First-principles data

compound, symmetry, case, method, distance from yttrium to the furthest atom in its first coordination sphere [Å], average Poisson strain [%]
AgS4Sn2Y, #10, uniaxially strained by +2% along [001], DFT (r2SCAN), 2.773, -0.715